Calculations on holes in Cu2HgGeTe2S2 in Fmm2 with r2SCAN+SOC (remark: The undoped crystal's own electrons and holes change the coefficient by 10 μV/K or more up to 10²⁰ per cm³ at 300 K, up to 10²⁰ at 600 K and up to 10²¹ at 900 K, and the second set's often at heavier doping and lower temperature too. Those values, of which some even have their sign reversed, hang on the overlap, and on giving electrons and holes the same relaxation time. r2SCAN can close a real gap. HSE06 gives these bands a gap of 0.40 eV) yield a Seebeck coefficient at 300 K and a carrier concentration of 1e+18 cm⁻³ of -13 μV K⁻¹, a Seebeck coefficient at 300 K and a carrier concentration of 1e+19 cm⁻³ of 9 μV K⁻¹, a Seebeck coefficient at 300 K and a carrier concentration of 1e+20 cm⁻³ of 106 μV K⁻¹ and a Seebeck coefficient at 300 K and a carrier concentration of 1e+21 cm⁻³ of 77 μV K⁻¹.